Calculated properties

Compound; experiment; Theory; Remark; Direction-averaged CLTE at 300 K [ppm/K]
alpha-PbO2-type CaCl2; CaCl2 (Pnnm): linear thermal expansion coefficient 22.3 10⁻⁶/K (300 to 463 K); DFT-PBEsol; doubtful: two programs disagree under PBEsol; 13.18